Computed values

Crystal  Symmetry  System  Functional  Result
Ni$_{2}$Ge  Pnma, No. 62  Ni(2p) photoemission peak, reference: NiAl, in space group 221  r2SCAN  binding energy from the Fermi level 852.61 eV; binding energy shift -0.19 eV; initial state part of the shift -0.07 eV; screening part of the shift -0.12 eV
Ti$_{2}$GeSi  P2$_{1}$/m, No. 11  Ge(3d) photoemission peak, reference: germanium, in space group 227  r2SCAN  binding energy from the Fermi level 28.78 eV; binding energy shift -0.58 eV; initial state part of the shift -0.34 eV; screening part of the shift -0.24 eV
Zr3AlC2 MAX phase  P63/mmc  C 1s core level, reference: graphite, in space group 194  r2SCAN  binding energy from the Fermi level 281.65 eV; binding energy shift -2.75 eV; initial state part of the shift -1.50 eV; screening part of the shift -1.24 eV
A15 AlV$_{3}$  -  V(2p) photoemission peak, reference: vanadium, in space group 229  r2SCAN  binding energy from the Fermi level 511.87 eV; binding energy shift -0.23 eV; initial state part of the shift -0.06 eV; screening part of the shift -0.17 eV
D022 Al$_{3}$Ta  -  Al(2p3/2) photoemission peak  HSE06  binding energy from the Fermi level 72.75 eV
MoPt2-type Pt$_{2}$V  -  Pt(4f) photoemission peak, reference: platinum, in space group 225  r2SCAN  binding energy from the Fermi level 71.67 eV; binding energy shift 0.60 eV; initial state part of the shift 0.17 eV; screening part of the shift 0.43 eV
MoTi$_{3}$N$_{4}$  Pm$\bar{3}$m, No. 221  N(1s) photoemission peak, reference: TiN, in space group 225  r2SCAN  binding energy from the Fermi level 397.31 eV; binding energy shift 0.14 eV; initial state part of the shift 0.26 eV; screening part of the shift -0.11 eV
θ-Al$_{2}$Cu  -  Cu(2p) photoemission peak, reference: copper, in space group 225  r2SCAN  binding energy from the Fermi level 934.07 eV; binding energy shift 1.37 eV; initial state part of the shift 1.51 eV; screening part of the shift -0.14 eV